Computed values

r²SCAN gives Mg2MnRuN4 (space group C2/m) a volume of the conventional unit cell (32 atoms) of 300.5 Å³.
r2SCAN+U gives tetragonal Nb4VO5 (space group P4mm) a unit-cell volume of 367.5 Å³ and a number of formula units Z of 3.
GFN1-xTB (tight binding) gives In2GaAlP4 (space group R3m) a unit cell volume (hexagonal axes, 24 atoms) of 573.2 Å³.
r2SCAN+D4 predicts that Pt2Se5Br4 (space group P2/m) has a volume of the conventional unit cell of 280.9 Å³ and a number of formula units Z of 1.